Simulation summary

Within r2SCAN meta-GGA, monoclinic LaPdSi₃ in P2/m, #10 is found to have a formation energy from the elements of -0.67 eV per atom.